{"formula": "WGe2", "sg": "I4/mmm", "case": "+3.6% biaxial strain in the (001) plane, other dimensions held", "xc": "DFT (r2SCAN)", "mean nearest-neighbor separation [Å]": 2.686, "shortest Ge–neighbor distance in the first coordination shell [Å]": 2.646, "maximum first-shell Ge–neighbour separation r_max [Å]": 2.831}
{"formula": "Se3Te5W4", "sg": "Cm", "xc": "r2SCAN+rVV10", "calculated density [g/cc]": 9.257, "mean nearest-neighbor separation [Å]": 2.614, "lattice constant a [Å]": 28.55, "cell length b [Å]": 3.454, "cell length c [Å]": 5.977, "β angle of the conventional unit cell [degrees]": 101.5}
{"formula": "As2CaGa2", "sg": "R-3m", "xc": "r2SCAN+SOC", "remark": "The undoped crystal's own electrons and holes change the coefficient by 10 μV/K or more up to 10¹⁹ per cm³ at 600 K and up to 10¹⁹ at 900 K, and the second set's often at heavier doping and lower temperature too. Those values hang on the gap, and on giving electrons and holes the same relaxation time. r2SCAN usually makes a gap too narrow. HSE06 gives these bands a gap of 0.38 eV", "intrinsic Seebeck coefficient at room temperature [μV/K]": 98, "intrinsic Seebeck coefficient at 600 K [μV/K]": 23, "intrinsic Seebeck coefficient at 900 K [μV/K]": -5}
{"formula": "BaSe3", "sg": "P-42_1m", "case": "n-type carriers", "xc": "HSE06+SOC", "S (300 K, doping 1e+18 cm⁻³) [μV/K]": -460, "S (300 K, doping 1e+19 cm⁻³) [μV/K]": -267, "S (300 K, doping 1e+20 cm⁻³) [μV/K]": -108, "S (300 K, doping 1e+21 cm⁻³) [μV/K]": -56}
{"formula": "HfMgN2", "sg": "R-3m", "xc": "DFT (r2SCAN)", "computed minimum direct energy gap [eV]": 2.77}
{"formula": "Mg3Zr2TaN6", "sg": "C2/m", "xc": "DFT (r2SCAN)", "shear modulus μ [GPa]": 145, "elastic modulus (E) [GPa]": 351, "ν": 0.21, "calculated density [g/cc]": 6.51, "bulk modulus [GPa]": 202, "universal anisotropy index A^U": 0.40}
{"formula": "Cs2Cu2Po4Ti", "sg": "C222", "xc": "r2SCAN+rVV10", "E_above_hull [meV per atom]": 0.0, "atomisation energy per atom [eV per atom]": 3.35, "calculated density [g/cc]": 6.92, "heat of formation with spin-orbit effects included [eV per atom]": -0.542}
{"formula": "CoHf2Sn2", "sg": "C2/m", "xc": "DFT (r2SCAN)", "⟨q_Bader⟩(Hf) [e]": 1.39, "⟨q_Bader⟩(Co) [e]": -1.07, "⟨q_Bader⟩(Sn) [e]": -0.86}
{"formula": "CrCsF6Sr", "sg": "Imma", "xc": "r2SCAN+U", "cell volume per atom [A^3/atom]": 17.5}
{"formula": "AlMg2Zn", "sg": "Amm2", "xc": "DFT (r2SCAN)", "imaginary part of the interband dielectric function at 0.5 eV": 43, "imaginary part of the interband dielectric function at 0.75 eV": 28, "imaginary part of the interband dielectric function at 1 eV": 32, "imaginary part of the interband dielectric function at 1.25 eV": 55, "imaginary part of the interband dielectric function at 1.5 eV": 47, "imaginary part of the interband dielectric function at 2 eV": 32}
{"formula": "CuCr(PO4)2", "sg": "P21/m", "xc": "r2SCAN+U", "vibrational free energy at 50 K [meV per atom]": 91, "vibrational free energy at 100 K [meV per atom]": 90, "vibrational free energy at 200 K [meV per atom]": 84, "vibrational free energy at 298 K [meV per atom]": 72, "vibrational free energy at 600 K [meV per atom]": 4, "vibrational free energy at 1000 K [meV per atom]": -137}
{"formula": "BePuRbSe3", "sg": "P2_1/m", "xc": "r2SCAN+rVV10", "formation energy [eV per atom]": -1.47}
{"formula": "Al3As2CuSe2", "sg": "P-4m2", "xc": "DFT-LDA", "cell volume per atom [A^3/atom]": 21.5}
{"formula": "Sc6As2P3Te", "sg": "C2/m", "xc": "DFT (r2SCAN)", "Sc–P nearest-neighbor distance [Å]": 2.59, "Sc–As nearest-neighbor distance [Å]": 2.73, "Sc–Te nearest-neighbor distance [Å]": 2.88}
{"formula": "ScMgSn2", "sg": "P4/mmm", "xc": "DFT (r2SCAN)", "ratio of absorption cross-section to particle volume for a small sphere suspended in water at wavelengths of 400 to 700 nm [μm²/μm³]": 17, "ratio of absorption cross-section to particle volume for a small sphere suspended in water at wavelengths of 700 to 1350 nm [μm²/μm³]": 4.2}
{"formula": "F6GaHgRb", "sg": "P312", "xc": "HISS+SOC", "lowest Γ-point phonon frequency excluding acoustic modes (imaginary reported as negative) [cm^-1]": 46.26}